Simulation summary

With HSE06, we obtain for Ti3Sn (Pm-3m, no. 221) (+0.5% uniaxial strain along [111]) a density of electronic states g(E) within roughly 0.2 eV on either side of the Fermi level of 0.841 states/eV per atom, a strain energy of 0.358 meV atom⁻¹ and a σ (uniaxial, tension positive) of 1.215 GPa.
With PBEsol, we obtain for Ga8Pb (I4/mmm, no. 139) (remark: doubtful) a density of electronic states g(E) within roughly 0.2 eV on either side of the Fermi level of 0.403 states/eV per atom.
With MS2, we obtain for ZrAgGa2 (P4/mmm) a density of electronic states g(E) within roughly 0.2 eV on either side of the Fermi level of 0.351 states/eV per atom and a mean Fermi speed of 6.451 10⁵ m/s.
With PBEsol, we obtain for a (110)-oriented RuNi2Ga3 surface (P4/mmm, no. 123) (8.5 Å film) a density of electronic states g(E) within roughly 0.2 eV on either side of the Fermi level of 0.465 states/eV per atom.
With HSE06+D3(BJ), we obtain for PtV2S6 (C2/m) a density of electronic states g(E) within roughly 0.2 eV on either side of the Fermi level of 0.131 states/eV per atom.
With PBEsol, we obtain for a (0001)-oriented Mn2Ga2Sn surface (P-3m1, no. 164) (14.9 Å film) a density of electronic states g(E) within roughly 0.2 eV on either side of the Fermi level of 0.685 states/eV per atom, a spin polarization near the Fermi level of -33.20 % and a highest spin magnetic moment among all atomic sites of 2.648 μ_B.
Calculations on LaNi3Rh2 (Cmmm, no. 65) with r2SCAN yield a density of electronic states g(E) within roughly 0.2 eV on either side of the Fermi level of 0.981 states/eV per atom, a direction-averaged Drude plasma frequency of 4.292 eV and a bulk resistivity × MFP, directional mean of 9.396 10⁻¹⁶ Ω m².
Calculations on the (110) surface of Sc2HfPd3Ge3 (Amm2) (7.3 Å film) with r2SCAN yield a density of electronic states g(E) within roughly 0.2 eV on either side of the Fermi level of 0.562 states/eV per atom.
With HSE06, we obtain for MnPtFe4 (Cmmm) a density of electronic states g(E) within roughly 0.2 eV on either side of the Fermi level of 0.362 states/eV per atom, a spin polarization near the Fermi level of -35.56 % and a highest spin magnetic moment among all atomic sites of 4.120 μ_B.
Calculations on LaPdSi (P-6m2, no. 187) (-1.2% uniaxial strain along [1-100]) with HSE06 yield a density of electronic states g(E) within roughly 0.2 eV on either side of the Fermi level of 0.530 states/eV per atom, a mean Fermi speed of 5.308 10⁵ m/s, a strain energy of 0.961 meV atom⁻¹ and a σ (uniaxial, tension positive) of -1.029 GPa.
With HSE06, we obtain for Ir2CuZn (P4mm, no. 99) (-0.75% uniaxial strain along [100]) a density of electronic states g(E) within roughly 0.2 eV on either side of the Fermi level of 0.452 states/eV per atom, a mean Fermi speed of 5.059 10⁵ m/s, a strain energy of 0.735 meV atom⁻¹ and a σ (uniaxial, tension positive) of -2.400 GPa.
With rev-vdW-DF2, we obtain for the (001) surface of Ti2Rh3 (I4/mmm) (7.5 Å film) a density of electronic states g(E) within roughly 0.2 eV on either side of the Fermi level of 0.954 states/eV per atom.
With WC, we obtain for the (101) surface of La6Sn3O2 (I4/mmm) (9.5 Å film) a density of electronic states g(E) within roughly 0.2 eV on either side of the Fermi level of 0.812 states/eV per atom.
With BEEF-vdW, we obtain for NbWSSe3 (P3m1, no. 156) (-1.6% biaxial strain in the (0001) plane) a density of electronic states g(E) within roughly 0.2 eV on either side of the Fermi level of 0.541 states/eV per atom, a strain energy of 7.221 meV atom⁻¹ and an average in-plane stress (tensile positive) of -3.199 GPa.
With HSE06, we obtain for TaRhCo4 (F-43m) a density of electronic states g(E) within roughly 0.2 eV on either side of the Fermi level of 0.505 states/eV per atom, a spin polarization near the Fermi level of -46.00 % and a highest spin magnetic moment among all atomic sites of 2.094 μ_B.
Calculations on TiMo2Si2C5 (P3m1) with LDA yield a density of electronic states g(E) within roughly 0.2 eV on either side of the Fermi level of 0.353 states/eV per atom.